KAg2IrF8 (P2/m) by r²SCAN → total magnetic moment per formula unit 2.00 μB
CoPt4Zn (P4/mmm) by TASK → total magnetic moment per formula unit 2.95 μB
CrFePd8Au2 (Fmmm) by r²SCAN (remark: not the ground state) → total magnetic moment per formula unit 7.77 μB
monoclinic Fe2PuCl8 (C2/m, no. 12) by r2SCAN+U+rVV10 → total magnetic moment per formula unit 0.00 μB
tetragonal Ta2Nb5Ir (I4/mmm, no. 139) by r²SCAN → total magnetic moment per formula unit 0.00 μB
rhombohedral PbBO3 (R-3c, no. 167) by r²SCAN (remark: the magnetic order is undecided) → total magnetic moment per formula unit 0.19 μB
Ce2CN2O2 (P-3m1) by mTASK (remark: other calculations of this phase find no net moment) → total magnetic moment per formula unit 2.00 μB
orthorhombic AgZnPS4 (Pna21, no. 33) by r²SCAN → total magnetic moment per formula unit 0.00 μB
Pd5RhCo10 (C222) by GGA-PBEsol (remark: doubtful; another spin order may be lower) → total magnetic moment per formula unit 20.18 μB
tetragonal TiPd2Cu (I4/mmm, no. 139) by r²SCAN → total magnetic moment per formula unit 0.00 μB
trigonal Ba2TiVS6 (P-3m1, no. 164) by GGA-PBEsol → total magnetic moment per formula unit 0.27 μB
Mn2AlB2 MAB phase by HSE (remark: doubtful: the run may have ended in a false, metastable or unconverged electronic or spin state; other calculations of this phase find no net moment) → total magnetic moment per formula unit 1.0 μB
tetragonal Zr2TiNbSb2 (P-4m2, no. 115) by r²SCAN → total magnetic moment per formula unit 0.00 μB
triclinic Bi23CuAl8O48 (P1, no. 1) by r2SCANh → total magnetic moment per formula unit 0.00 μB
Zr2PbC MAX phase by r²SCAN → total magnetic moment per formula unit 0.00 μB
tetragonal Ba2SrV2O6 (I4/mmm, no. 139) by r²SCAN → total magnetic moment per formula unit 0.00 μB
hexagonal Ta5N6 (P63/mcm, no. 193) by r²SCAN (remark: the magnetic order is undecided) → total magnetic moment per formula unit 0.61 μB
tetragonal BaYCuCoO5 (P4mm, no. 99) by r2SCAN+rVV10 → total magnetic moment per formula unit 0.00 μB
La4BiCl5 (C2/m) by r2SCAN+rVV10 → total magnetic moment per formula unit 0.00 μB
NdTe3 (Cmcm) by r²SCAN (remark: 4f moments left out) → total magnetic moment per formula unit 0.00 μB
triclinic Ba4Pd5P3 (P1, no. 1) by r²SCAN → total magnetic moment per formula unit 0.00 μB
trigonal Na2UF6 (P-3, no. 147) by r2SCAN+U (remark: the magnetic order is undecided) → total magnetic moment per formula unit 0.00 μB
hexagonal CsVF3 (P63/mmc, no. 194) by PBE+U → total magnetic moment per formula unit 0.00 μB
triclinic FePtInO5 (P1, no. 1) by r2SCAN+U → total magnetic moment per formula unit 0.00 μB